Simulation summary

Compound, Space group, Functional, G0W0 electron lifetime at 2 eV [fs], Electron IMFP at 2 eV (G0W0) [nm], Electron IMFP at 5 eV (G0W0) [nm], G0W0 hole lifetime at 2 eV [fs], G0W0 hole inelastic mean free path at 2 eV [nm]
C1 Hf2 Se1, No. 194, G₀W₀@r²SCAN, 12.3, 6.2, 1.0, 9.7, 5.3